With HSE06 + SOC, we obtain for electrons in the conduction band of MgCaSrF₆ (P3̄1c, trigonal) a Seebeck coefficient at 600 K and a carrier concentration of 1e+18 cm⁻³ of -506 uV/K, a Seebeck coefficient at 600 K and a carrier concentration of 1e+19 cm⁻³ of -310 uV/K and a Seebeck coefficient at 600 K and a carrier concentration of 1e+20 cm⁻³ of -136 uV/K.
Calculations on holes in SnSe₅ (C2/m, monoclinic) with r2SCAN + SOC (remark: The undoped crystal's own electrons and holes change the coefficient by 10 μV/K or more up to 10¹⁸ per cm³ at 600 K and up to 10¹⁹ at 900 K, and the second set's often at heavier doping and lower temperature too. Those values, of which some even have their sign reversed, hang on the gap, and on giving electrons and holes the same relaxation time. r2SCAN usually makes a gap too narrow. HSE06 gives these bands a gap of 0.76 eV) yield a Seebeck coefficient at 600 K and a carrier concentration of 1e+18 cm⁻³ of 292 uV/K, a Seebeck coefficient at 600 K and a carrier concentration of 1e+19 cm⁻³ of 455 uV/K, a Seebeck coefficient at 600 K and a carrier concentration of 1e+20 cm⁻³ of 270 uV/K and a Seebeck coefficient at 600 K and a carrier concentration of 1e+21 cm⁻³ of 110 uV/K.
With HSE06 + SOC, we obtain for electrons in the conduction band of ZrCu₂TeSeS (C2/m, monoclinic) a Seebeck coefficient at 600 K and a carrier concentration of 1e+18 cm⁻³ of -564 uV/K, a Seebeck coefficient at 600 K and a carrier concentration of 1e+19 cm⁻³ of -380 uV/K, a Seebeck coefficient at 600 K and a carrier concentration of 1e+20 cm⁻³ of -191 uV/K and a Seebeck coefficient at 600 K and a carrier concentration of 1e+21 cm⁻³ of -41 uV/K.
Calculations on electrons in the conduction band of Sr₇HfB₆O₁₈ (R3̄, rhombohedral) with r2SCAN + SOC yield a Seebeck coefficient at 600 K and a carrier concentration of 1e+18 cm⁻³ of -540 uV/K, a Seebeck coefficient at 600 K and a carrier concentration of 1e+19 cm⁻³ of -344 uV/K, a Seebeck coefficient at 600 K and a carrier concentration of 1e+20 cm⁻³ of -160 uV/K and a Seebeck coefficient at 600 K and a carrier concentration of 1e+21 cm⁻³ of -32 uV/K.
With HSE06 + SOC, we obtain for electrons in the conduction band of Ta₂Ca₂O₇ (C2/m, monoclinic) a Seebeck coefficient at 600 K and a carrier concentration of 1e+18 cm⁻³ of -784 uV/K, a Seebeck coefficient at 600 K and a carrier concentration of 1e+19 cm⁻³ of -586 uV/K, a Seebeck coefficient at 600 K and a carrier concentration of 1e+20 cm⁻³ of -387 uV/K and a Seebeck coefficient at 600 K and a carrier concentration of 1e+21 cm⁻³ of -184 uV/K.
With r2SCAN + SOC, we obtain for holes in Ba3Sr2Si2N6 (C2/c) a Seebeck coefficient at 600 K and a carrier concentration of 1e+18 cm⁻³ of 699 uV/K, a Seebeck coefficient at 600 K and a carrier concentration of 1e+19 cm⁻³ of 501 uV/K, a Seebeck coefficient at 600 K and a carrier concentration of 1e+20 cm⁻³ of 305 uV/K and a Seebeck coefficient at 600 K and a carrier concentration of 1e+21 cm⁻³ of 127 uV/K.
Calculations on electrons in the conduction band of TiBa₂O₄ (I4/mmm, tetragonal) with r2SCAN + SOC yield a Seebeck coefficient at 600 K and a carrier concentration of 1e+18 cm⁻³ of -606 uV/K, a Seebeck coefficient at 600 K and a carrier concentration of 1e+19 cm⁻³ of -408 uV/K, a Seebeck coefficient at 600 K and a carrier concentration of 1e+20 cm⁻³ of -210 uV/K and a Seebeck coefficient at 600 K and a carrier concentration of 1e+21 cm⁻³ of -44 uV/K.
With HSE06 + SOC, we obtain for electrons in the conduction band of Ti₂BaO₅ (C2, monoclinic) a Seebeck coefficient at 600 K and a carrier concentration of 1e+18 cm⁻³ of -608 uV/K, a Seebeck coefficient at 600 K and a carrier concentration of 1e+19 cm⁻³ of -410 uV/K, a Seebeck coefficient at 600 K and a carrier concentration of 1e+20 cm⁻³ of -219 uV/K and a Seebeck coefficient at 600 K and a carrier concentration of 1e+21 cm⁻³ of -72 uV/K.
Calculations on electrons in the conduction band of PdBaTe (I4₁md, tetragonal) with r2SCAN + SOC (remark: The undoped crystal's own electrons and holes change the coefficient by 10 μV/K or more up to 10¹⁸ per cm³ at 600 K and up to 10¹⁹ at 900 K, and the second set's often at heavier doping and lower temperature too. Those values, of which some even have their sign reversed, hang on the gap, and on giving electrons and holes the same relaxation time. r2SCAN usually makes a gap too narrow. HSE06 gives these bands a gap of 1.08 eV) yield a Seebeck coefficient at 600 K and a carrier concentration of 1e+18 cm⁻³ of -463 uV/K, a Seebeck coefficient at 600 K and a carrier concentration of 1e+19 cm⁻³ of -500 uV/K, a Seebeck coefficient at 600 K and a carrier concentration of 1e+20 cm⁻³ of -325 uV/K and a Seebeck coefficient at 600 K and a carrier concentration of 1e+21 cm⁻³ of -164 uV/K.
Calculations on electrons in Ag2HgSiTe2Se2 (C2) with r2SCAN + SOC (remark: The undoped crystal's own electrons and holes change the coefficient by 10 μV/K or more up to 10¹⁹ per cm³ at 900 K, and the second set's often at heavier doping and lower temperature too. Those values hang on the gap, and on giving electrons and holes the same relaxation time. r2SCAN usually makes a gap too narrow. HSE06 gives these bands a gap of 0.88 eV) yield a Seebeck coefficient at 600 K and a carrier concentration of 1e+18 cm⁻³ of -367 uV/K, a Seebeck coefficient at 600 K and a carrier concentration of 1e+19 cm⁻³ of -212 uV/K and a Seebeck coefficient at 600 K and a carrier concentration of 1e+20 cm⁻³ of -125 uV/K.
Calculations on holes in AlRbAs₂O₇ (P1̄, triclinic) with HSE06 + SOC (remark: The holes are so heavy that they may hop rather than move in bands, which the calculation assumes) yield a Seebeck coefficient at 600 K and a carrier concentration of 1e+18 cm⁻³ of 765 uV/K, a Seebeck coefficient at 600 K and a carrier concentration of 1e+19 cm⁻³ of 567 uV/K, a Seebeck coefficient at 600 K and a carrier concentration of 1e+20 cm⁻³ of 368 uV/K and a Seebeck coefficient at 600 K and a carrier concentration of 1e+21 cm⁻³ of 166 uV/K.
With HSE06 + SOC, we obtain for electrons in the conduction band of SnAg₄P₁₀ (R3m, rhombohedral) a Seebeck coefficient at 600 K and a carrier concentration of 1e+18 cm⁻³ of -39 uV/K, a Seebeck coefficient at 600 K and a carrier concentration of 1e+19 cm⁻³ of -94 uV/K and a Seebeck coefficient at 600 K and a carrier concentration of 1e+20 cm⁻³ of -59 uV/K.